First-principles data

According to r2SCAN+SOC, Ba₂GdSbO₆ double perovskite (remark: other calculations of this phase find no net moment) has a magnetic moment of 6.97 μB per formula unit.

At the r2SCAN+U level, NaNiRuO₄ (Imma) shows a magnetic moment per formula unit of 1.00 μB.

According to LDA (VWN), L12 MnNi₃ has a net magnetic moment of 4.18 μB per formula unit.

According to DFT (r2SCAN), URuAl (P6̄2m) has a net moment per formula unit of 2.1 μB.

At the DFT-PBE level, tetragonal inverse Heusler Mn₂RhSn shows a magnetic moment of 0.71 μB per formula unit.

At the rev-vdW-DF2 level, Li₂SrGeS₄ (I4̄2m) shows a total spin moment of 0.00 μB/formula unit.

According to DFT (r2SCAN), Cr₅C₂Se (P2₁) (remark: the magnetic order is undecided) has a magnetic moment of 0.05 μB per formula unit.

At the DFT (r2SCAN) level, BaSr₂La₉Cu₆N₁₂ (Amm2) shows a total magnetic moment per formula unit of 0.00 μB.

At the DFT (r2SCAN) level, CrAgIn₈ (P4/nmm) shows a total magnetic moment per formula unit of 0.00 μB.

According to r2SCAN+rVV10, Ir₂SiO₇ (P2) has a net magnetisation of 0.02 μB per formula unit.

At the DFT (r2SCAN) level, CsClF₂ (I4/mcm) shows a M_tot per f.u. of 0.00 Bohr magnetons.

According to DFT (r2SCAN), Sc₄FeAl₃ (P4/mmm) (remark: the magnetic order is undecided) has a net magnetic moment of 1.00 μB/formula unit.

At the DFT (r2SCAN) level, Nb₆Mn₅Ru (Immm) shows a total magnetic moment of 0.00 μB per formula unit.

According to r2SCAN+U, CuNi₂F₆ (C2/m) has a net moment of 1.67 μB/formula unit.

At the DFT (r2SCAN) level, Ti₂TcRh (Fm3̄m) shows a net moment of 0.00 μB/formula unit.

According to r2SCAN+rVV10, PbSnGe₂Te₄ (R3m) has a total magnetic moment of 0.00 μB per formula unit.

At the DFT (r2SCAN) level, NbFe4Pd (F-43m) shows a M_tot per f.u. of 9.1 Bohr magnetons.

At the r2SCAN+rVV10 level, C₇H₇ClCoN₂O₄ (C2/c) shows a total magnetic moment of 3.00 μB/formula unit.

According to DFT (LDA), BaYCrNiO₅ (P4mm) (remark: another spin order may be lower) has a total magnetic moment of 2.58 μB per formula unit.

At the HISS level, FeGeOS (P2₁2₁2₁) (remark: other calculations of this phase find no net moment) shows a total magnetic moment of 2.0 μB/formula unit.

At the DFT (r2SCAN) level, GdNiSi₂ (Cmcm) shows a total magnetic moment of 0.00 μB per formula unit.

According to DFT (r2SCAN), NaTiSb (P4/nmm) has a net moment per formula unit of 0.00 μB.

At the DFT (r2SCAN) level, CsMnNiF₅ (C2/c) shows a net moment of 0.00 μB/formula unit.

At the r2SCAN+U level, Mn₂OsVO₆ (P1) shows a net moment of 9.0 μB/formula unit.

At the hybrid DFT (HSE06) level, OsS₂Cl₁₂ (C2/m) (remark: another spin order may be lower) shows a total spin moment of 2.00 μB/formula unit.

According to DFT (r2SCAN), K₂Mo₂O₇ (C2/m) has a net magnetisation of 0.00 μB per formula unit.

According to DFT (LDA), TiVO₄ (Cm) has a net moment of 1.00 μB/formula unit.

According to r2SCAN+rVV10, Pb₃S (I4/mmm) has a magnetic moment of 0.00 μB/formula unit.

According to r2SCAN+U, MnCr₂O₄ (Fd3̄m) has a M_tot per f.u. of 1.00 Bohr magnetons.

According to r2SCAN+SOC, MnCu2Ga (Fm-3m) has a total magnetic moment of 3.93 μB/formula unit.

At the DFT (r2SCAN) level, Hg₃Se₂F₂ (I2₁3) shows a total spin moment of 0.00 μB per formula unit.

At the r2SCAN+rVV10 level, Cu2MnHfS4 (Pna21) shows a total magnetic moment per formula unit of 0.00 μB.